First-principles data

MnNi<sub>6</sub>Al intermetallic (P4/mmm) by r2SCAN → cell volume V (8 atoms) 88.56 Å³, volume per atom 11.07 Å³
rutile germanium(IV) oxide by rigid-ion Morse (force field) → cell volume V (Z = 2) 56.42 Å³
C<sub>12</sub>H<sub>20</sub>CuN<sub>12</sub>Na<sub>2</sub>O<sub>18</sub> (P-1) by r2SCAN+rVV10 → cell volume V (65 atoms) 588.2 Å³
CrGaAl<sub>2</sub> intermetallic (I4/mmm) by PET-OMat-S (machine-learned potential) → cell volume V (8 atoms) 115.7 Å³, volume per atom 14.47 Å³